Simulation summary

Mg3FeAl9Si5 (space group P-62m); r2SCAN; 11 component of the elastic stiffness tensor in Voigt notation 190 GPa; 12 component of the elastic stiffness tensor in Voigt notation 65.4 GPa; 13 component of the elastic stiffness tensor in Voigt notation 30.8 GPa; 33 component of the elastic stiffness tensor in Voigt notation 184 GPa; 44 component of the elastic stiffness tensor in Voigt notation 37.0 GPa